2H-LiNbSe₂ by DFT-r2SCAN -> me* 0.60 m_0
tetragonal As₂BiK₄Mg₄Sb in No. 107 by DFT-r2SCAN -> me* 0.17 m_0
YIrO4 in P21/c by DFT-HSE06 -> me* 3.70 m_0
orthorhombic AgBr₂K in No. 59, m/n superlattice, m = 2, n = 2 by DFT-PBEsol -> me* 0.30 m_0
monoclinic C₆H₆CoN₈O₄ in No. 15 by r2SCAN+rVV10 -> me* 20.00 m_0
In2Sn2Te5 in C2/m by r2SCAN+rVV10 -> me* 0.28 m_0
tetragonal Al₂BaO₆Ti in No. 123, in the unit cell of BaAl₂HfO₆ by DFT-r2SCAN -> me* 1.06 m_0
monoclinic As₃Ca₂Mg₂ in No. 12 by DFT-r2SCAN -> me* 0.55 m_0
tetragonal F₂SeSr₂ in No. 139 by DFT-PBEsol -> me* 0.57 m_0
Na2H4InO4Cl in P4/nmm by DFT (LDA) -> me* 0.45 m_0
trigonal Ag₂InLaO₄ in No. 164 by DFT-r2SCAN -> me* 0.39 m_0
rhombohedral NaRb₃S₈U₃ in No. 166 by r2SCAN+rVV10 -> me* 4.30 m_0